Simulation summary

Crystal; Symmetry; Case; Theory; Result
SrRh₂GeAs; I4mm; -; DFT (r2SCAN); "cohesive energy (E_coh) 4.75 eV atom⁻¹; DOS at the Fermi level 0.52 per eV per atom; band-structure Sommerfeld coefficient γ_band 6.10 mJ/(mol K²); density ρ 7.64 g cm⁻³"
FeIr₂; P2₁/m; -; PBEsol+DMFT; coefficient of the T-linear term in the electronic heat capacity 16.122 mJ/(mol K²)
Ni8Ge2Sb; C2/m; -; DFT (r2SCAN); "energy above the convex hull 71 meV/atom; cohesive energy (E_coh) 4.47 eV atom⁻¹; DOS at the Fermi level 0.64 per eV per atom; band-structure Sommerfeld coefficient γ_band 16.5 mJ/(mol K²); density ρ 9.30 g cm⁻³; ΔH_f (incl. SOC) -0.152 eV atom⁻¹"
Rh₃In; P6₃/mmc; -; PBEsol+DMFT; coefficient of the T-linear term in the electronic heat capacity 8.508 mJ/(mol K²)
MoCuAl₂; Cmmm; -; DFT (r2SCAN); "energy above the convex hull 126 meV/atom; cohesive energy (E_coh) 4.36 eV atom⁻¹; DOS at the Fermi level 0.36 per eV per atom; band-structure Sommerfeld coefficient γ_band 3.36 mJ/(mol K²); density ρ 6.21 g cm⁻³"
ditantalum silicide (Ta2Si); I4/mcm; -; r²SCAN, quasi-harmonic to first order, at constant pressure, with the electrons' part, if any; C_P (r²SCAN, T = 300 K) 68.4 J/(mol K)
Hf2AlSn; P21/m; -; DFT (r2SCAN); "energy above the convex hull 109 meV/atom; cohesive energy (E_coh) 5.26 eV atom⁻¹; DOS at the Fermi level 0.44 per eV per atom; band-structure Sommerfeld coefficient γ_band 4.12 mJ/(mol K²); density ρ 10.1 g cm⁻³; ΔH_f (incl. SOC) -0.366 eV atom⁻¹"
La₇CuBr₁₂; R3̄; -; r²SCAN+rVV10; "energy above the convex hull 53 meV/atom; cohesive energy (E_coh) 4.41 eV atom⁻¹; DOS at the Fermi level 0.40 per eV per atom; band-structure Sommerfeld coefficient γ_band 19.0 mJ/(mol K²); density ρ 4.84 g cm⁻³"
(110) NbCoNiAl surface; F4̄3m; film 4.2 angstroms in thickness; PBEsol+DMFT; coefficient of the T-linear term in the electronic heat capacity 25.772 mJ/(mol K²)
V₃PdSb₃; P3₁12; -; PET-OMat, harmonic, at constant volume, on a structure that the potential relaxed and DFT didn't; MLIP harmonic C_V(298 K) 165.9 J/(mol K)
ZrCuSi₂; I4/mmm; -; DFT (r2SCAN); "energy above the convex hull 89 meV/atom; cohesive energy (E_coh) 5.20 eV atom⁻¹; DOS at the Fermi level 0.29 per eV per atom; band-structure Sommerfeld coefficient γ_band 2.76 mJ/(mol K²); density ρ 5.65 g cm⁻³"
Sc₃GaO; Cmcm; -; DFT (r2SCAN); "50 K vibrational entropy 6.5 J/(mol K); 100 K vibrational entropy 31.5 J/(mol K); 200 K vibrational entropy 86.5 J/(mol K); 298 K vibrational entropy 128.5 J/(mol K); 600 K vibrational entropy 210.5 J/(mol K); 1000 K vibrational entropy 273.0 J/(mol K)"
(100) RuNbO₄ surface; P4̄2₁m; film 4.8 angstroms in thickness; PBEsol+DMFT; coefficient of the T-linear term in the electronic heat capacity 8.754 mJ/(mol K²)
(100) Pd₅Se surface; C2/m; film 3.8 angstroms in thickness; PBEsol+DMFT; coefficient of the T-linear term in the electronic heat capacity 20.952 mJ/(mol K²)
YSc₂MgO; P4/mmm; -; DFT (r2SCAN); "energy above the convex hull 35 meV/atom; cohesive energy (E_coh) 4.64 eV atom⁻¹; DOS at the Fermi level 0.55 per eV per atom; band-structure Sommerfeld coefficient γ_band 6.55 mJ/(mol K²); density ρ 3.73 g cm⁻³"
Ba₃Fe₂TeO₉; P6₃mc; -; r²SCAN+U; "C_v(50 K) 63 J/(mol K); C_v(100 K) 148 J/(mol K); C_v(200 K) 253 J/(mol K); C_v(298 K) 303 J/(mol K); C_v(600 K) 352 J/(mol K); C_v(1000 K) 366 J/(mol K)"
Y2Fe2B2CN; P4mm; -; DFT (r2SCAN); "energy above the convex hull 60 meV/atom; cohesive energy (E_coh) 6.04 eV atom⁻¹; DOS at the Fermi level 0.26 per eV per atom; band-structure Sommerfeld coefficient γ_band 4.88 mJ/(mol K²); density ρ 5.81 g cm⁻³"
Sc₂CoPd; Fm3̄m; -; DFT (r2SCAN); "energy above the convex hull 50 meV/atom; cohesive energy (E_coh) 4.81 eV atom⁻¹; DOS at the Fermi level 0.46 per eV per atom; band-structure Sommerfeld coefficient γ_band 4.36 mJ/(mol K²); density ρ 6.26 g cm⁻³"
In₆Ge₂IrO₈; Fm3̄m; -; DFT (r2SCAN); "energy above the convex hull 86 meV/atom; cohesive energy (E_coh) 4.48 eV atom⁻¹; DOS at the Fermi level 0.13 per eV per atom; band-structure Sommerfeld coefficient γ_band 5.3 mJ/(mol K²); density ρ 7.39 g cm⁻³; ΔH_f (incl. SOC) -1.421 eV atom⁻¹"
Pa₈ZrS₁₇; C2/m; -; DFT (r2SCAN); "energy above the convex hull 0.0 meV/atom; cohesive energy (E_coh) 6.03 eV atom⁻¹; DOS at the Fermi level 0.66 per eV per atom; band-structure Sommerfeld coefficient γ_band 40.3 mJ/(mol K²); density ρ 6.93 g cm⁻³; ΔH_f (incl. SOC) -1.917 eV atom⁻¹"
GaB₄P₄Sb; Imm2; -; PET-OMAD-S (machine-learned potential); "wavenumber of the lowest-lying optical phonon at the Brillouin zone centre (negative if imaginary) 91.12 cm-1; directionally averaged linear coefficient of thermal expansion (CTE) at 300 K 2.716 ×10⁻⁶ K⁻¹; average Grüneisen parameter at 300 K 0.511; molar heat capacity at constant pressure and 300 K 176.2 J/(mol K); entropy at 298.15 K 169.6 J/(mol K)"
Ta₂Mn₃Fe; P6₃/mmc; -; DFT (r2SCAN); "cohesive energy (E_coh) 5.13 eV atom⁻¹; DOS at the Fermi level 0.72 per eV per atom; band-structure Sommerfeld coefficient γ_band 10.20 mJ/(mol K²); density ρ 11.87 g cm⁻³; ΔH_f (incl. SOC) -0.088 eV atom⁻¹"
Ta₆Mo₂Os; C2/m; -; DFT (r2SCAN); "energy above the convex hull 0.0 meV/atom; cohesive energy (E_coh) 7.76 eV atom⁻¹; DOS at the Fermi level 0.44 per eV per atom; band-structure Sommerfeld coefficient γ_band 9.45 mJ/(mol K²); density ρ 16.05 g cm⁻³; ΔH_f (incl. SOC) -0.315 eV atom⁻¹"
MgHf2Ni9; P4/mmm; +1.6% biaxial strain in the (001) plane; PBEsol+DMFT; coefficient of the T-linear term in the electronic heat capacity 43.33 mJ/(mol K²)